Simulation summary

AcPt2Si2 (space group P4/nmm, No. 129) | r²SCAN | R at λ = 450 nm 33 % | R at λ = 550 nm 46 % | R at λ = 633 nm 51 % | R at λ = 650 nm 52 %
FeNiP6 (space group C2/m, No. 12) | r²SCAN | R at λ = 450 nm 49 % | R at λ = 550 nm 47 % | R at λ = 633 nm 49 % | R at λ = 650 nm 48 %
La5RhS4 (space group I4/mmm, No. 139) | r2SCAN+rVV10 | R at λ = 450 nm 34 % | R at λ = 550 nm 22 % | R at λ = 633 nm 35 % | R at λ = 650 nm 39 %
Ca2La2RhPt2 (space group C2/m, No. 12) | r²SCAN | R at λ = 450 nm 45 % | R at λ = 550 nm 46 % | R at λ = 633 nm 46 % | R at λ = 650 nm 46 %
Sr2PdPtZn (space group Imm2, No. 44) | r²SCAN | R at λ = 450 nm 41 % | R at λ = 550 nm 46 % | R at λ = 633 nm 43 % | R at λ = 650 nm 46 %
MoZn (space group I4/mmm) | r²SCAN | R at λ = 450 nm 53 % | R at λ = 550 nm 55 % | R at λ = 633 nm 54 % | R at λ = 650 nm 55 %
Sc3As2Te (space group P63/mmc) | r²SCAN | R at λ = 450 nm 38 % | R at λ = 550 nm 34 % | R at λ = 633 nm 33 % | R at λ = 650 nm 33 %
LaPd2As2 (space group P4/nmm, No. 129) | r²SCAN | R at λ = 450 nm 46 % | R at λ = 550 nm 44 % | R at λ = 633 nm 41 % | R at λ = 650 nm 41 %
Ir2Zn3Ga (space group C2/c, No. 15) | r²SCAN | R at λ = 450 nm 40 % | R at λ = 550 nm 43 % | R at λ = 633 nm 50 % | R at λ = 650 nm 52 %
Sr2NiIrGe2 (space group Ibam, No. 72) | r2SCAN+rVV10 | R at λ = 450 nm 30 % | R at λ = 550 nm 43 % | R at λ = 633 nm 52 % | R at λ = 650 nm 53 %
Ca2Au3Ga4 (space group Cmce, No. 64) | r²SCAN | R at λ = 450 nm 65 % | R at λ = 550 nm 70 % | R at λ = 633 nm 72 % | R at λ = 650 nm 72 %
Sc2Cu6Zn (space group P-3m1, No. 164) | r²SCAN | R at λ = 450 nm 47 % | R at λ = 550 nm 57 % | R at λ = 633 nm 68 % | R at λ = 650 nm 70 %